FeNiPt4 in Cmmm; r²SCAN + spin-orbit coupling; spin magnetisation 0.79 T
YMn2BC in #8; r²SCAN + spin-orbit coupling; spin magnetisation 0.20 T
NiPt2 in #63; r²SCAN + spin-orbit coupling; spin magnetisation 0.43 T
Ni12CuSn3 in #123; r²SCAN + spin-orbit coupling; spin magnetisation 0.18 T
Nb4FeP in P4/mcc; r²SCAN + spin-orbit coupling; spin magnetisation 0.15 T
BaCoZnGa2 in #123; r²SCAN + spin-orbit coupling; spin magnetisation 0.10 T
Ni2PdPt in Pmmm; r²SCAN + spin-orbit coupling; spin magnetisation 0.57 T
Sr2Cu3O4Br2 in #139; r²SCAN + spin-orbit coupling; spin magnetisation 0.06 T
Cr2Ni9Pd in #123; r²SCAN + spin-orbit coupling; spin magnetisation 0.38 T
Rh2CrGe in #225; r²SCAN + spin-orbit coupling; spin magnetisation 0.86 T
CrNi2Pd in P4/mmm; r²SCAN + spin-orbit coupling; spin magnetisation 0.16 T
BaRh in #166; r²SCAN + spin-orbit coupling; spin magnetisation 0.12 T
Mg2MnTi3S8 in #166; r²SCAN + spin-orbit coupling; spin magnetisation 0.29 T
Fe5Pd6Au in Immm; r²SCAN + spin-orbit coupling; spin magnetisation 1.25 T
Y2FeIn in #123; r²SCAN + spin-orbit coupling; spin magnetisation 0.24 T
Ti5CrRu4 in #123; r²SCAN + spin-orbit coupling; spin magnetisation 0.12 T